formula  symmetry  functional  result
Ta₃VRu₂  Cmmm  r²SCAN  ρλ figure of merit along the worst transport axis 21.8 ×10⁻¹⁶ Ω m²
ordered BiSb₀.₅As₀.₅  R-3m  r2SCAN+rVV10  ρλ figure of merit along the worst transport axis 73.6 ×10⁻¹⁶ Ω m²
RhIrCu  P4/nmm  r²SCAN  ρλ figure of merit along the worst transport axis 10.1 ×10⁻¹⁶ Ω m²
Pd₄Pt₄Au  I4/mmm  r²SCAN  ρλ figure of merit along the worst transport axis 6.73 ×10⁻¹⁶ Ω m²; degree of transport spin polarisation 7 %
ZrPd5Zn4  P4/mmm  r²SCAN  ρλ figure of merit along the worst transport axis 21.8 ×10⁻¹⁶ Ω m²
Fe₅Zn₂Al  I4/mmm  r²SCAN  ρλ figure of merit along the worst transport axis 14.3 ×10⁻¹⁶ Ω m²; degree of transport spin polarisation 57 %
BaSr₂Zn₂  C2/m  r²SCAN  ρλ figure of merit along the worst transport axis 37.9 ×10⁻¹⁶ Ω m²
TaMo2B4  Immm  r²SCAN  ρλ figure of merit along the worst transport axis 11.3 ×10⁻¹⁶ Ω m²